First-principles data

Calculations on LaAg2F6 in C2/m with r²SCAN (remark: elastically unstable) yield an elastic constant C44 of 12.7 GPa, an elastic constant C55 of 15.5 GPa, an elastic constant C66 of -1.7 GPa, an elastic constant C15 of 3.3 GPa, an elastic constant C25 of 7.9 GPa and an elastic constant C35 of 7.6 GPa.